Calculated properties

[r²SCAN+rVV10] I4/mmm NbPd3(112) on I41/amd SrCu2O2(100): shortest distance across = 1.97 Å, interface dipole = 2.39 eV
[r²SCAN] Cs2RbGaF6 (Fm-3m): nearest neighbours (Ga–F) = 1.90 Å, nearest neighbours (Rb–F) = 2.67 Å, nearest neighbours (Cs–F) = 3.26 Å
[r²SCAN+rVV10] AgScTe2 (P-3m1), neutral missing Ag atom: change of the net moment by a vacancy = 0.00 μB
[r²SCAN+rVV10] KGdBeSe3 (Cmcm): net magnetic moment = 0.00 μB per atom
[HSE06+D3] C4Cl3CoO4Si (R3), at a pressure of 4.5 GPa: computed smallest direct gap = 5.265 eV
[r²SCAN+U] AgCoF3 (R-3c): distance to the next valence band of its spin = 0.00 eV
[r²SCAN] Y6MnSn2S14 (P3), calculated at 600 K: median free path (heat carriers) = 9.8 nm, median speed (heat carriers) = 2.4 km/s, median lifetime (heat carriers) = 4.2 ps
[PET-OMat-S (machine-learned potential)] NbV2 (Fd-3m): lowest optical phonon at the zone centre (negative if imaginary) = 192.4 cm⁻¹